Calculated properties

| formula | space group | theory | result |
|---|---|---|---|
| LiTaOsSn | F-43m | MS0 | unit-cell volume 247.1 Å³; number of atoms in the cell 16; volume per atom 15.44 Å³ |
| Cd3ZnS2Te2 | P3m1 | optB88-vdW+U | unit-cell volume (8 atoms) 230.9 Å³ |
| ScCrB2 | P63/mmc | DFT-PBE | unit-cell volume (Z = 2) 92.88 Å³ |
| columbite TiO2 | - | GFN1-xTB (tight binding) | unit-cell volume 110.0 Å³; number of atoms in the cell 12 |
| Ba2LaSc2NbO9 | P-3m1 | DFT-r2SCAN | unit-cell volume (15 atoms) 206.8 Å³ |
| MgMoO4 | P2_1/c | r2SCAN+U | unit-cell volume (72 atoms) 1158 Å³ |
| SrSbAsO6 | P-31c | DFT-PBEsol | unit-cell volume (Z = 2) 244.0 Å³ |
| Na2Sr2Tl | I4/mmm | DFT-PBEsol | unit-cell volume 375.9 Å³; number of formula units Z 2; volume per atom 37.59 Å³ |
| MgCd3SeTe3 | Amm2 | MN15 | unit-cell volume 521.5 Å³; number of atoms in the cell 16 |
| La2BeCO | I4mm | r2SCAN+rVV10 | unit-cell volume 168.8 Å³; number of formula units Z 2 |
| CsCl-type RuSi | Pm-3m | DFT-r2SCAN | unit-cell volume 24.72 Å³; number of atoms in the cell 2 |
| Ti5Sn3C3 | P3m1 | DFT-r2SCAN | unit-cell volume (11 atoms) 168.7 Å³ |